Formula; Space group; Functional; Result
hexagonal ZrHfMg3; P63mc; r²SCAN; "width of the photon-energy range with hyperbolic dispersion 0.00 eV; average interband ε₂ between 800 and 2500 nm 62"
trigonal OsAlPbO6; P312; r²SCAN; "energy above the convex hull 33 meV per atom; cohesive energy 5.22 eV/atom; crystal density 7.52 g/cm^3; E_form (SOC) -1.675 eV/atom"
rhombohedral CdAuNiSr; R3m; HSE06; "average DOS within approximately ±0.2 eV of the Fermi level 0.380 states/eV per atom; mean Fermi velocity ⟨v_F⟩ 6.967 10⁵ m/s"
tetragonal AgZn5; P4/mmm; LDA; volume per atom 13.9 Å³ per atom